Simulation summary

ZrAu₂Al₂ intermetallic (space group P4/nmm, No. 129) by DFT (r2SCAN) → modulus of rigidity 38.5 GPa, elastic modulus 106 GPa, ν 0.37, crystallographic density Dx 9.87 g/cm³, bulk modulus under hydrostatic loading 136 GPa, universal elastic anisotropy index 0.77
PbLu2Te4 (space group P2/m) by r2SCAN+rVV10 → modulus of rigidity 25 GPa, elastic modulus 63 GPa
Co3Sn4 (space group C2/m) by DFT (r2SCAN) → modulus of rigidity 54 GPa
ScRhGa₂ intermetallic (space group Cmcm, No. 63) by DFT (r2SCAN) → modulus of rigidity 31.9 GPa, elastic modulus 88.3 GPa, ν 0.38, crystallographic density Dx 7.22 g/cm³, bulk modulus under hydrostatic loading 123 GPa, universal elastic anisotropy index 5.9
SrLaNi2Ge4 (space group Amm2) by DFT (r2SCAN) → modulus of rigidity 51.1 GPa, elastic modulus 129 GPa, ν 0.26, crystallographic density Dx 6.75 g/cm³, bulk modulus under hydrostatic loading 88.1 GPa, universal elastic anisotropy index 0.19
Cu3Au-type Ni₃Sn by DFT (r2SCAN) → modulus of rigidity 86.3 GPa, elastic modulus 224 GPa, ν 0.30, crystallographic density Dx 9.76 g/cm³, bulk modulus under hydrostatic loading 187 GPa, universal elastic anisotropy index 0.47
nickel cobalt selenide (Ni₂CoSe₄) (space group C2/m, No. 12) by DFT (r2SCAN) → modulus of rigidity 40.6 GPa, elastic modulus 105 GPa, ν 0.29, crystallographic density Dx 7.00 g/cm³, bulk modulus under hydrostatic loading 83.2 GPa, universal elastic anisotropy index 0.20
FePt₄ intermetallic (space group I4/m, No. 87) by DFT (r2SCAN) → modulus of rigidity 76 GPa, elastic modulus 207 GPa
potassium tin chloride (KSn₂Cl₅) (space group I4/mcm, No. 140) by r2SCAN+rVV10 → modulus of rigidity 11.1 GPa, elastic modulus 27.7 GPa, ν 0.25, crystallographic density Dx 3.50 g/cm³, bulk modulus under hydrostatic loading 17.7 GPa, universal elastic anisotropy index 0.24
samarium manganese titanium oxide (Sm₂MnTiO₆) (space group P2₁/c, No. 14) by r2SCAN+U → modulus of rigidity 77 GPa, elastic modulus 201 GPa
Er₃Ni₂Ga₄ intermetallic (space group C2/m, No. 12) by DFT (r2SCAN) → modulus of rigidity 53 GPa, elastic modulus 135 GPa
SrIr₂Ga₃ intermetallic (space group Cmcm, No. 63) by DFT (r2SCAN) → modulus of rigidity 51.0 GPa, elastic modulus 133 GPa, ν 0.30, crystallographic density Dx 10 g/cm³, bulk modulus under hydrostatic loading 107 GPa, universal elastic anisotropy index 0.79
CaYV2O6 (space group Pc) by r2SCAN+U → modulus of rigidity 98.9 GPa, elastic modulus 253 GPa, ν 0.28, crystallographic density Dx 4.93 g/cm³, bulk modulus under hydrostatic loading 190 GPa, universal elastic anisotropy index 0.12
SrY₄In₅ intermetallic (space group P4/mmm, No. 123) by DFT (r2SCAN) → modulus of rigidity 21.1 GPa, elastic modulus 55.8 GPa, ν 0.32, crystallographic density Dx 6.08 g/cm³, bulk modulus under hydrostatic loading 52.3 GPa, universal elastic anisotropy index 5.8
Zr₃FeCo₈ intermetallic (space group R3m, No. 160) by DFT (r2SCAN) → modulus of rigidity 68.9 GPa, elastic modulus 182 GPa, ν 0.32, crystallographic density Dx 8.29 g/cm³, bulk modulus under hydrostatic loading 173 GPa, universal elastic anisotropy index 0.87
strontium nickel ruthenium silicide (SrNiRuSi₂) (space group I4̄m2, No. 119) by DFT (r2SCAN) → modulus of rigidity 64.0 GPa, elastic modulus 152 GPa, ν 0.19, crystallographic density Dx 5.76 g/cm³, bulk modulus under hydrostatic loading 66.1 GPa, universal elastic anisotropy index 2.0
SrCaScRuO6 (space group P21) by DFT (r2SCAN) → modulus of rigidity 88 GPa, elastic modulus 224 GPa
yttrium chromium boride (YCrB₄) (space group Pbam, No. 55) by r2SCAN+rVV10 → modulus of rigidity 215 GPa, elastic modulus 478 GPa
lithium chromium aluminum silicide (LiCr₂AlSi₂) (space group P4mm, No. 99) by DFT (r2SCAN) → modulus of rigidity 44 GPa, elastic modulus 112 GPa
ScMg₄ intermetallic (space group I4/mmm, No. 139) by DFT (r2SCAN) → modulus of rigidity 21.4 GPa, elastic modulus 55.1 GPa, ν 0.29, crystallographic density Dx 2.06 g/cm³, bulk modulus under hydrostatic loading 43.0 GPa, universal elastic anisotropy index 12
Ni₆GaAl₅ intermetallic (space group Cmmm, No. 65) by DFT (r2SCAN) → modulus of rigidity 78.6 GPa, elastic modulus 206 GPa, ν 0.31, crystallographic density Dx 6.55 g/cm³, bulk modulus under hydrostatic loading 177 GPa, universal elastic anisotropy index 2.1
Li₂BaMg(PO₄)₂ (space group P3̄, No. 147) by DFT (r2SCAN) → modulus of rigidity 60.2 GPa, elastic modulus 149 GPa, ν 0.24, crystallographic density Dx 3.90 g/cm³, bulk modulus under hydrostatic loading 93.5 GPa, universal elastic anisotropy index 0.15
barium calcium copper sulfide (BaCaCuS₃) (space group C2/m, No. 12) by DFT (r2SCAN) → modulus of rigidity 17.5 GPa, elastic modulus 45.3 GPa, ν 0.29, crystallographic density Dx 3.87 g/cm³, bulk modulus under hydrostatic loading 32.3 GPa, universal elastic anisotropy index 3.9
CsTmSiS4 (space group P212121) by r2SCAN+rVV10 → modulus of rigidity 15.6 GPa, elastic modulus 40.0 GPa, ν 0.28, crystallographic density Dx 4.20 g/cm³, bulk modulus under hydrostatic loading 29.5 GPa, universal elastic anisotropy index 1.7; vs lab value: CsTmSiS4 (phase not stated): density = 4.12 g/cm³ (X-ray density, orthorhombic)
scandium platinum gallium germanide (Sc₂Pt₄GaGe) (space group P4/mmm, No. 123) by DFT (r2SCAN) → modulus of rigidity 35 GPa, elastic modulus 99 GPa
zirconium nitride (Zr₁₅N₁₆) (space group P1̄, No. 2) by DFT (r2SCAN) → modulus of rigidity 156 GPa, elastic modulus 387 GPa, ν 0.24, crystallographic density Dx 6.91 g/cm³, bulk modulus under hydrostatic loading 247 GPa, universal elastic anisotropy index 0.18
La₄CoSn intermetallic (space group C2/m, No. 12) by DFT (r2SCAN) → modulus of rigidity 16 GPa, elastic modulus 41 GPa
La₂NTeF (space group I4̄m2, No. 119) by DFT (r2SCAN) → modulus of rigidity 31.7 GPa, elastic modulus 82.3 GPa, ν 0.30, crystallographic density Dx 6.37 g/cm³, bulk modulus under hydrostatic loading 66.7 GPa, universal elastic anisotropy index 1.2
Nb3N5 (space group Cmcm) by DFT (r2SCAN) → modulus of rigidity 94 GPa, elastic modulus 248 GPa
CaSb₂F₁₂ (space group P1̄, No. 2) by r2SCAN+rVV10 → modulus of rigidity 9.3 GPa, elastic modulus 24.2 GPa, ν 0.30, crystallographic density Dx 3.99 g/cm³, bulk modulus under hydrostatic loading 18.8 GPa, universal elastic anisotropy index 2.9
strontium gallium germanide (Sr₃GaGe₃) (space group C2/m, No. 12) by DFT (r2SCAN) → modulus of rigidity 28 GPa, elastic modulus 69 GPa
CdSnMo2O6 (space group R3) by r2SCAN+U → modulus of rigidity 63 GPa, elastic modulus 169 GPa